a-As₀.₂₆Se₀.₅₅₅S₀.₁₈₅ by HSE06 (remark: a learned potential made the glass) => computed gap without tail states 2.25 eV
KIr(HF2)F4 (P1) by r2SCAN => magnetisation 0.091 T
beta-strontium disilicide (I4₁/amd) by r2SCAN => states at the Fermi level per eV per atom of its element (Sr 4d) 0.20, states at the Fermi level per eV per atom of its element (Si 3p) 0.23
Tl₂PuBr₆ (P2₁/c) by r2SCAN+U => energy above hull 7 meV/atom, density 5.75 g/cm³
BaSiH₆ (R3̄m) by r2SCAN with spin–orbit coupling => r2SCAN gap with the coupling 2.22 eV
La₃In₂Ga₃O₁₂ (Ia3̄d) by r2SCAN => energy of formation -2.71 eV/atom
Hf₂ZnC (R3m) by r2SCAN => field gradient Vzz (Zn) -11.7 ×10²¹ V/m², field gradient's asymmetry (Zn) 0.00, quadrupole coupling size (Zn) 34.4 MHz, highest NQR line (Zn) 10.3 MHz, field gradient Vzz (C) 0.33 ×10²¹ V/m², field gradient's asymmetry (C) 0.00
2H-molybdenum disulphide (P6₃/mmc), point defect Pt(Mo) by HSE06 => zero phonon line (electron capture at charge 0) 0.77 eV, relaxation energy (electron capture at charge 0) 0.15 eV, mean phonon energy (electron capture at charge 0) 25 meV, lower bound on the Huang Rhys factor (electron capture at charge 0) 5.9, classical barrier to nonradiative capture (electron capture at charge 0) 0.65 eV, emission peak if radiative (electron capture at charge 0) 0.62 eV
YP7 (P21/c), electrons by HSE06 with spin–orbit coupling => highest power factor over relaxation time (300 K) 9.8 ×10¹⁰ W/(m K² s), highest power factor over relaxation time (600 K) 23 ×10¹⁰ W/(m K² s), highest power factor over relaxation time (900 K) 34 ×10¹⁰ W/(m K² s)
TaPCl (Cm) by rev-vdW-DF2 => density of states within about 0.2 eV of the Fermi level 0.366 states/eV per atom
La₂HfN₂S₂ (I4/mmm), p-type transport by r2SCAN with spin–orbit coupling (remark: The undoped crystal's own electrons and holes change the coefficient by 10 μV/K or more up to 10¹⁸ per cm³ at 900 K, and the second set's often at heavier doping and lower temperature too. Those values hang on the gap, and on giving electrons and holes the same relaxation time. r2SCAN usually makes a gap too narrow. HSE06 gives these bands a gap of 1.62 eV) => Seebeck coefficient at 600 K (doping 1e+18 per cm³) 529 μV/K, Seebeck coefficient at 600 K (doping 1e+19 per cm³) 333 μV/K, Seebeck coefficient at 600 K (doping 1e+20 per cm³) 150 μV/K, Seebeck coefficient at 600 K (doping 1e+21 per cm³) 55 μV/K
Sc₂Zr₄C₃S₃ (C2/c) by r2SCAN => mean Bader charge (Sc) 1.70 e, mean Bader charge (Zr) 1.86 e, mean Bader charge (C) -2.20 e, mean Bader charge (S) -1.41 e
Ho₀.₅Lu₁.₅Ge₂O₇ (P4₁2₁2), random mixed crystal by r2SCAN => volume 12.7 Å³/atom
Nb₅Bi₄ (I4/m) by r2SCAN => mean Bader basin volume (Nb) 17.7 Å³, mean Bader basin volume (Bi) 29.4 Å³
CoIrSn₄ (P4/mmm) by r2SCAN => bulk modulus 117 GPa
Sr-åkermanite (strontium magnesium disilicate) (P4̄2₁m) by r2SCAN => shear modulus 48 GPa, Young's modulus 123 GPa
Ba₃B₆O₁₁(OH)₂ (Pc), calculated at 300 K by r2SCAN => lattice thermal conductivity (a) 2.3 W/(m K), lattice thermal conductivity (b) 0.97 W/(m K), lattice thermal conductivity (c) 0.82 W/(m K)
CsDyGeI₆ (P312) by r2SCAN+rVV10 => field gradient Vzz (Cs) -3.79 ×10²¹ V/m², field gradient's asymmetry (Cs) 0.00, quadrupole coupling size (Cs) 0.314 MHz, highest NQR line (Cs) 0.067 MHz, field gradient Vzz (Ge) -0.64 ×10²¹ V/m², field gradient's asymmetry (Ge) 0.00
TaB₂(101̄2) on a PbO(100) substrate, lattice match 2 by r2SCAN+rVV10 (remark: this method failed a lab check: work of separation) => work of separation 1.17 J/m²
Tl₂MnPdBr₆ (C2/m) by r2SCAN+U+rVV10 shifted to the HSE06 gap => refractive index at long wavelengths 2.39, electronic permittivity 5.70, refractive index at 589 nm 2.71, birefringence at long wavelengths 0.352, birefringence at 589 nm 0.650, onset of direct absorption at 1 per μm 1.97 eV
MgCo₄B₄ (P4₂/nmc) by r2SCAN => plasma frequency 3.18 eV, rms Fermi velocity 3.16 ×10⁵ m/s, resistivity times mean free path 16.1 ×10⁻¹⁶ Ω m²
ScTi₂In (Cmcm) by r2SCAN => magnon bandwidth 558 meV
Ag₈ZnAl₄ (C2/m) by r2SCAN => field gradient Vzz (Zn) -1.26 ×10²¹ V/m², field gradient's asymmetry (Zn) 0.54, quadrupole coupling size (Zn) 3.71 MHz, highest NQR line (Zn) 1.06 MHz
Y₂RhZn (P2₁/m) by r2SCAN => electrons per atom (filled shells, Y 4d) 2.1, band centre from the Fermi level (filled shells, Y 4d) -1.90 eV, electrons per atom (filled shells, Rh 4d) 8.5, band centre from the Fermi level (filled shells, Rh 4d) -2.43 eV, electrons per atom (filled shells, Zn 3d) 9.9, band centre from the Fermi level (filled shells, Zn 3d) -7.49 eV
ordered In₁.₅Al₂.₅N₃P (P3m1), point defect Mg(Al) (site 2 of 5), sublattice concentration 1/15 by HISS => density of states within about 0.4 eV of the Fermi level 0.048 states/eV per atom
LaSc₂Pd (P4/mmm) by r2SCAN => field gradient Vzz (La) -9.33 ×10²¹ V/m², field gradient's asymmetry (La) 0.00, quadrupole coupling size (La) 46.5 MHz, highest NQR line (La) 9.96 MHz, field gradient Vzz (Sc) 1.47 ×10²¹ V/m², field gradient's asymmetry (Sc) 0.00
HP3-silicon disulfide, ε_biax = +1.6% in the (100) plane by HSE06+BSE => refractive index at 589 nm with excitons 2.489
Sr₃GaN₃ (P6₃/m) by r2SCAN with spin–orbit coupling (remark: The undoped crystal's own electrons and holes change the coefficient by 10 μV/K or more up to 10¹⁹ per cm³ at 900 K, and the second set's often at heavier doping and lower temperature too. Those values, of which some even have their sign reversed, hang on the gap, and on giving electrons and holes the same relaxation time. r2SCAN usually makes a gap too narrow. HSE06 gives these bands a gap of 1.43 eV) => undoped Seebeck coefficient (a, 600 K) -732 μV/K, undoped Seebeck coefficient (a, 900 K) -487 μV/K, undoped Seebeck coefficient (c, 600 K) -120 μV/K, undoped Seebeck coefficient (c, 900 K) -110 μV/K
CaLaRhPt (Amm2) by r2SCAN => volume 23.3 Å³/atom
Tl2AgVS4 (C2/c) by r2SCAN+rVV10 => shear modulus 7.1 GPa, Young's modulus 19.5 GPa, Poisson ratio 0.37, density 5.74 g/cm³, hydrostatic bulk modulus 24.3 GPa, universal anisotropy index 3.9
BaOsCl₆ (R3̄m) by r2SCAN+rVV10 => largest spin moment within a sphere 1.15 μB
layered LCO, based on the r²SCAN + U crystal structure by HISS => computed band gap 5.36 eV